Computed values

Ca2Pt3Si [R-3m] was studied in LDA, where its conventional cell volume (hexagonal axes, 18 atoms) equals 309.1 Å³ and its volume per atom equals 17.17 Å³. B2 TiRh [Pm-3m] was studied in GGA-PBE, where its conventional cell volume (Z = 1) equals 30.08 Å³. Within HSE06+D3(BJ), TiMoS4 [R3m] is found to have a conventional cell volume (hexagonal axes) of 309.0 Å³ and a number of atoms in the cell of 18. Heusler FeCo2In [Fm-3m] was studied in r²SCAN, where its conventional cell volume (16 atoms) equals 210.2 Å³. Within r²SCAN, W3B4 (tungsten boride) [Immm] is found to have a conventional cell volume of 135.0 Å³, a number of atoms in the cell of 14 and a volume per atom of 9.640 Å³. Within PBEsol+D3(BJ), Cs3RbCu2P2 (cesium rubidium copper phosphide) [Pm] is found to have a conventional cell volume of 225.1 Å³, a number of atoms in the cell of 8 and a volume per atom of 28.14 Å³. Within GGA-PBEsol, BeZn2SSe2 [P3m1] is found to have a conventional cell volume of 117.5 Å³ and a number of atoms in the cell of 6. CrCo2B4 (chromium cobalt boride) [Immm] was studied in PET-OMat-S (machine-learned potential), where its conventional cell volume equals 107.3 Å³, its number of formula units Z equals 2 and its volume per atom equals 7.668 Å³. LaInO (lanthanum indium oxide) [P4/nmm] was studied in N12, where its conventional cell volume equals 139.4 Å³ and its number of atoms in the cell equals 6. Within r2SCAN+rVV10, C4H6FN3Zn [I-42d] is found to have a conventional cell volume of 1146 Å³, a number of atoms in the cell of 120 and a volume per atom of 9.550 Å³. Within GGA-PBEsol, Ti2Ge (titanium germanide) [P6_3/mmc] is found to have a conventional cell volume of 91.28 Å³ and a number of atoms in the cell of 6. intermetallic Y3Sc7Pt4 [C2/m] was studied in r²SCAN, where its conventional cell volume (28 atoms) equals 633.6 Å³ and its volume per atom equals 22.63 Å³. Within r²SCAN, intermetallic Ti3Rh5 [P4/mmm] is found to have a conventional cell volume of 117.0 Å³ and a number of formula units Z of 1. Within LAK, CeCo3B2 (cerium cobalt boride) [P6/mmm] is found to have a conventional cell volume of 70.02 Å³ and a number of atoms in the cell of 6. ZnSn [Pbca] was studied in GGA-PBEsol, where its conventional cell volume equals 362.4 Å³ and its number of formula units Z equals 8. TiMnGaC (titanium manganese gallium carbide) [P-3m1] was studied in r²SCAN, where its conventional cell volume (8 atoms) equals 100.3 Å³. Within r2SCAN+rVV10, Pd2S3 (palladium sulfide) [Pmmn] is found to have a conventional cell volume of 212.0 Å³ and a number of atoms in the cell of 10. ordered In0.2Ga0.8P [Cm] was studied in PET-MAD-S 1.6 (machine-learned potential), where its conventional cell volume equals 424.6 Å³ and its number of atoms in the cell equals 20. Within PET-OMAD-S+D3(BJ) (machine-learned potential), MgSnO2 (magnesium tin oxide) [Imma] is found to have a conventional cell volume of 244.4 Å³, a number of atoms in the cell of 16 and a volume per atom of 15.28 Å³. Within r²SCAN, Sc8Si4TeSe3 [R-3m] is found to have a conventional cell volume (hexagonal axes, 48 atoms) of 1023 Å³. Within MS-B86bl, intermetallic TiTa2Al2 [P4/mbm] is found to have a conventional cell volume of 168.2 Å³ and a number of formula units Z of 2. intermetallic Hf3Zr3PtCu [R3] was studied in HSE12s+SOC, where its conventional cell volume (hexagonal axes, 24 atoms) equals 479.9 Å³ and its volume per atom equals 20.00 Å³. Ca2PdInN (calcium palladium indium nitride) [P4/mmm] was studied in GGA-PBEsol, where its conventional cell volume equals 96.50 Å³, its number of atoms in the cell equals 5 and its volume per atom equals 19.30 Å³. Within LDA, A15 Zr3Sn [Pm-3n] is found to have a conventional cell volume of 168.5 Å³ and a number of formula units Z of 2.